tetragonal In₂LaSc₂ (P4/mbm, #127) by r²SCAN -> volume 25.4 Å³ per atom
calcium oxide (CaO), Ag substitutional on Ca, 1 out of 27 by BLYP (remark: doubtful: it includes the strain energy of another functional's geometry) -> substitution energy 6.48 eV
rhombohedral Ag₂InSb₂Sn (R3m, #160) by BEEF-vdW -> volume 27.4 Å³ per atom
Cr3S4-type FeTi2S4 (C2/m) by r²SCAN -> elastic constant (C11) 145 GPa, elastic constant (C12) 44.5 GPa, elastic constant (C13) 27.2 GPa, elastic constant (C22) 148 GPa, elastic constant (C23) 30.5 GPa, elastic constant (C33) 148 GPa
orthorhombic gallium(III) sulfide (Ga₂S₃) (Imm2, #44) by r²SCAN -> electrons per atom (filled shells, Ga 4s) 1.0, band centre from the valence band top (filled shells, Ga 4s) -8.13 eV, electrons per atom (filled shells, Ga 4p) 1.7, electrons per atom (filled shells, S 3p) 4.6, band centre from the valence band top (filled shells, S 3p) -3.12 eV
orthorhombic thorium diarsenide (ThAs₂) (Pnma, #62) by HSE06 with spin–orbit coupling -> undoped conductivity over relaxation time (c, 300 K) 7.8 ×10¹⁸ per Ω m s, undoped conductivity over relaxation time (c, 600 K) 9.6 ×10¹⁸ per Ω m s, undoped conductivity over relaxation time (c, 900 K) 13 ×10¹⁸ per Ω m s
tetragonal YLF by BEEF-vdW -> formation energy -3.90 eV per atom
CsCl-type uranium antimonide, antimony-121 Mössbauer spectra by r2SCAN+rVV10 -> isomer shift against InSb (Sb) 1.08 mm/s, quadrupole coupling (Sb) 0.00 mm/s
monoclinic GdI₆K₃ (C2, #5) by r2SCAN+rVV10 -> net magnetic moment 0.70 μB per atom
tetragonal ordered LiIn₀.₅Ga₀.₅S₂ (I4̄, #82) by GGA-PBEsol -> volume 21.0 Å³ per atom
rhombohedral AgK₂Rb₃Sb₂ (R3̄m, #166) by r2SCAN+SOC -> formation energy -0.53 eV per atom
tetragonal NiSc₄Zr (P4/mmm, #123) by r²SCAN -> shear modulus 30.6 GPa, Young's modulus 79.9 GPa, Poisson ratio 0.31, density 4.20 g/cm³, hydrostatic bulk modulus 68.2 GPa, universal anisotropy index 1.2
hexagonal Ga₂Ni₄TiY (P6̄m2, #187) by HSE -> volume 14.6 Å³ per atom
Ca3Co4Ga4 (I-43m) by r²SCAN -> interband ε2 (3 eV) 12, interband ε2 (5 eV) 6.1
VMo3Se8 (P-6m2) by r2SCAN with spin–orbit coupling -> orbital moments (spins along c, V) -0.008 μB
Rb3PTe4 (I-43m) by GGA-PBEsol -> lowest optical phonon at the zone centre (negative if imaginary) 26.87 cm⁻¹